DFT-r2SCAN gives rhombohedral Er1 Na2 O6 Pu1 (space group No. 148) (remark: 4f levels left out) an energy above the convex hull of 32 meV atom⁻¹, a crystal density of 6.78 g cm⁻³ and a total magnetization excluding 4f moments of 0.00 μB per formula unit.
DFT-r2SCAN predicts that cubic Ru4 Sb12 Th1 (space group No. 204) has an energy above the convex hull of 0.0 meV atom⁻¹, a cohesive energy (E_coh) of 4.00 eV/atom, a crystal density of 8.61 g cm⁻³ and a SOC-corrected formation energy of -0.370 eV/atom.
r2SCAN+U predicts that trigonal Er1 Ni1 Np1 O6 (space group No. 163) (remark: 4f levels left out) has an energy above the convex hull of 40 meV atom⁻¹, a crystal density of 8.02 g cm⁻³ and a total magnetization excluding 4f moments of 0.00 μB per formula unit.
DFT-r2SCAN gives orthorhombic Li2 Nb1 O8 P2 (space group No. 58) an energy above the convex hull of 46 meV atom⁻¹, a cohesive energy (E_coh) of 5.56 eV/atom and a crystal density of 3.00 g cm⁻³.
r2SCAN+rVV10 predicts that monoclinic Cl6 Cs3 Ge1 (space group No. 14) has an energy above the convex hull of 108 meV atom⁻¹, a cohesive energy (E_coh) of 3.21 eV/atom and a crystal density of 3.27 g cm⁻³.
DFT-r2SCAN gives hexagonal Au1 Na5 P2 (space group No. 194) an energy above the convex hull of 0.0 meV atom⁻¹, a cohesive energy (E_coh) of 2.47 eV/atom, a crystal density of 3.33 g cm⁻³ and a SOC-corrected formation energy of -0.530 eV/atom.
r2SCAN+rVV10 predicts that orthorhombic P2 Se7 Zr1 (space group No. 70) has an energy above the convex hull of 5 meV atom⁻¹, a cohesive energy (E_coh) of 3.73 eV/atom and a crystal density of 4.26 g cm⁻³.
DFT-r2SCAN gives Ca11Si9As16 (space group P1) an energy above the convex hull of 53 meV atom⁻¹, a cohesive energy (E_coh) of 3.94 eV/atom and a crystal density of 3.70 g cm⁻³.
r2SCAN+rVV10 gives monoclinic La4 S4 Te3 (space group No. 12) an energy above the convex hull of 28 meV atom⁻¹, a cohesive energy (E_coh) of 5.45 eV/atom, a crystal density of 5.02 g cm⁻³ and a SOC-corrected formation energy of -2.108 eV/atom.
r2SCAN+rVV10 predicts that monoclinic Br2 Cl5 Pu1 (space group No. 12) has an energy above the convex hull of 157 meV atom⁻¹, a cohesive energy (E_coh) of 2.88 eV/atom, a crystal density of 3.65 g cm⁻³ and a SOC-corrected formation energy of -1.257 eV/atom.
r2SCAN+rVV10 predicts that monoclinic Cr1 Li1 P2 S7 (space group No. 5) has an energy above the convex hull of 62 meV atom⁻¹, a cohesive energy (E_coh) of 3.69 eV/atom and a crystal density of 2.07 g cm⁻³.
r2SCAN+rVV10 predicts that orthorhombic Cd1 Rb1 Se3 Sm1 (space group No. 63) (remark: 4f levels left out) has an energy above the convex hull of 18 meV atom⁻¹ and a crystal density of 5.37 g cm⁻³.
DFT-r2SCAN gives monoclinic Bi2 La1 Li3 S6 (space group No. 12) an energy above the convex hull of 19 meV atom⁻¹, a cohesive energy (E_coh) of 3.85 eV/atom, a crystal density of 4.79 g cm⁻³ and a SOC-corrected formation energy of -1.206 eV/atom.
DFT-r2SCAN gives rhombohedral F6 Hg1 K4 (space group No. 167) an energy above the convex hull of 11 meV atom⁻¹, a cohesive energy (E_coh) of 3.42 eV/atom, a crystal density of 3.97 g cm⁻³ and a SOC-corrected formation energy of -2.582 eV/atom.
DFT-r2SCAN gives monoclinic Li1 S6 Te2 Tl3 (space group No. 12) an energy above the convex hull of 55 meV atom⁻¹, a cohesive energy (E_coh) of 2.87 eV/atom, a crystal density of 6.01 g cm⁻³ and a SOC-corrected formation energy of -0.316 eV/atom.
r2SCAN+rVV10 predicts that KUI6 (space group C2/m) has an energy above the convex hull of 20 meV atom⁻¹, a cohesive energy (E_coh) of 3.05 eV/atom, a crystal density of 4.69 g cm⁻³ and a SOC-corrected formation energy of -1.108 eV/atom.
r2SCAN+rVV10 predicts that monoclinic C₆H₈O₃ (space group No. 14) has an energy above the convex hull of 150 meV atom⁻¹, a cohesive energy (E_coh) of 4.78 eV/atom and a crystal density of 1.54 g cm⁻³.
r2SCAN+U+rVV10 predicts that monoclinic (NH₃OH)₂TiF₆·2H₂O (space group No. 14) has an energy above the convex hull of 126 meV atom⁻¹ and a crystal density of 2.14 g cm⁻³.
r2SCAN+rVV10 gives monoclinic Br3 O1 Y2 (space group No. 12) an energy above the convex hull of 11 meV atom⁻¹, a cohesive energy (E_coh) of 5.26 eV/atom and a crystal density of 4.78 g cm⁻³.
r2SCAN+rVV10 gives triclinic Br4 Cu1 I2 (space group No. 1) an energy above the convex hull of 78 meV atom⁻¹, a cohesive energy (E_coh) of 1.99 eV/atom, a crystal density of 4.85 g cm⁻³ and a SOC-corrected formation energy of -0.146 eV/atom.
r2SCAN+U predicts that triclinic La2 Mg1 Mo1 O6 (space group No. 2) has an energy above the convex hull of 0.0 meV atom⁻¹ and a crystal density of 6.47 g cm⁻³.
DFT-r2SCAN gives Gd4Hf3O12 (space group P-1) an energy above the convex hull of 0.0 meV atom⁻¹, a cohesive energy (E_coh) of 7.44 eV/atom, a crystal density of 8.74 g cm⁻³ and a SOC-corrected formation energy of -3.795 eV/atom.
DFT-r2SCAN gives monoclinic Ag1 F5 Si1 (space group No. 15) an energy above the convex hull of 20 meV atom⁻¹, a cohesive energy (E_coh) of 4.48 eV/atom and a crystal density of 3.95 g cm⁻³.
r2SCAN+U predicts that orthorhombic perovskite CaCrO₃ has an energy above the convex hull of 46 meV atom⁻¹ and a crystal density of 4.44 g cm⁻³.
r2SCAN+U+rVV10 gives triclinic C4 F6 Mo1 O4 (space group No. 2) an energy above the convex hull of 277 meV atom⁻¹ and a crystal density of 2.82 g cm⁻³.
r2SCAN+rVV10 gives orthorhombic Cl2 O1 Ru1 (space group No. 71) an energy above the convex hull of 0.0 meV atom⁻¹, a cohesive energy (E_coh) of 4.03 eV/atom and a crystal density of 4.30 g cm⁻³.
r2SCAN+rVV10 predicts that monoclinic ordered Hg₀.₅Zn₀.₅Te (space group No. 8) has an energy above the convex hull of 8 meV atom⁻¹, a cohesive energy (E_coh) of 2.20 eV/atom, a crystal density of 6.94 g cm⁻³ and a SOC-corrected formation energy of -0.345 eV/atom.
r2SCAN+U predicts that triclinic Co1 O12 V5 (space group No. 1) has an energy above the convex hull of 43 meV atom⁻¹ and a crystal density of 3.49 g cm⁻³.
DFT-r2SCAN predicts that La2Nb3O8S2 (space group Pnnm) has an energy above the convex hull of 0.0 meV atom⁻¹, a cohesive energy (E_coh) of 6.72 eV/atom and a crystal density of 5.54 g cm⁻³.
r2SCAN+rVV10 gives rhombohedral Br4 In1 La1 (space group No. 166) an energy above the convex hull of 78 meV atom⁻¹, a cohesive energy (E_coh) of 3.84 eV/atom and a crystal density of 4.64 g cm⁻³.
r2SCAN+U gives monoclinic F4 Li1 Ni1 (space group No. 12) an energy above the convex hull of 8 meV atom⁻¹ and a crystal density of 3.89 g cm⁻³.
r2SCAN+rVV10 predicts that tetragonal I4 Rb2 Yb1 (space group No. 139) has an energy above the convex hull of 59 meV atom⁻¹, a cohesive energy (E_coh) of 3.07 eV/atom, a crystal density of 4.28 g cm⁻³ and a SOC-corrected formation energy of -1.652 eV/atom.